Computed values

[r2SCAN+rVV10] AgRuF7 (P21/m): total magnetic moment = 0.00 μB per formula unit
[r2SCAN] LaMnPO (P4/nmm): net magnetic moment = 0.00 μB per formula unit
[r2SCAN+rVV10] Tl6Ti2O7 (C2/m): total magnetic moment = 0.00 μB/formula unit
[r2SCAN] KLiP2O6 (P21): net magnetic moment = 0.00 μB/formula unit
[revPBE] LaMn2Si2 (I4/mmm) (remark: other calculations of this phase find no net moment): net magnetic moment = 3.78 μB/formula unit
[r2SCAN] Au2HfIn (P4/mmm): magnetic moment per formula unit = 0.00 μB
[optB86b-vdW] La3B2N4 (Immm): net magnetic moment per formula unit = 0.00 μB
[r2SCAN+rVV10] Al2SeF4 (Amm2): total magnetic moment = 0.00 μB/formula unit
[PBE] Ni2Ag3Sn2 (Pnma): net moment = 0.00 μB per formula unit
[PBEsol] MnNi3O4 (P2/m): total magnetic moment = 0.00 μB per formula unit
[revPBE] Co2Pt3Ni3 (Pmmm): total magnetic moment = 7.21 μB per formula unit
[PBE] Lu2NiSi3 (Pnnm): total magnetic moment = 0.00 μB per formula unit
[revM06] Sr2MnSnO6 (I4/m) (remark: other calculations of this phase find no net moment): magnetic moment per formula unit = 3.0 μB
[r2SCAN+rVV10] GeSe3 (P43): net moment = 0.00 μB/formula unit
[RS-DDH] VH4O2BrCl (Cm) (remark: not the ground state): magnetic moment = 3.00 μB/formula unit
[optB86b-vdW] LiSb2Te4 (R-3m): total magnetic moment per formula unit = 0.00 μB
[r2SCAN] AgCuBr2 (P-4m2): total magnetic moment = 0.00 μB/formula unit
[r2SCAN] Li3Cu2Be (C2/m): total magnetic moment = 0.00 μB/formula unit
[r2SCAN+U] Na4Ni3Sb2O10 (C2/m): total spin moment = 0.00 μB/formula unit
[r2SCAN] YGa (Cmcm): total spin moment = 0.25 μB per formula unit
[HSE06] titanium(IV) oxide-II (Pbcn): total spin moment = 0.00 μB per formula unit
[vdW-DF2] Mn2Fe3Co2Pt (C2/m) (remark: another spin order may be lower): total spin moment = 16.99 μB/formula unit
[r2SCAN] Fe3CoPd3Ni5 (Pmm2) (remark: another spin order may be lower): total magnetic moment = 16.28 μB/formula unit
[PBEsol] ZnPt4Ni2Pd2 (Imm2) (remark: another spin order may be lower): net moment = 1.24 μB per formula unit